Q: What does PBEsol give for Ta₄Mo₃ in No. 191?
A: The volume of the unit cell (7 atoms) is 119.6 Å³ and the volume per atom is 17.09 Å³.

Q: What does HSEsol give for PbGe₂O₆ in No. 162?
A: The cell volume V is 93.96 Å³, the number of atoms in the cell is 9 and the volume per atom is 10.44 Å³.

Q: What does r2SCAN+rVV10 give for Tl₂PbHgSe₄ in No. 23?
A: The cell volume V is 421.8 Å³ and the number of formula units Z is 2.

Task: estimate the r2SCAN result for Ti₂Nb₅Mo₄ in No. 12.
Answer: unit cell volume (22 atoms) 369.4 Å³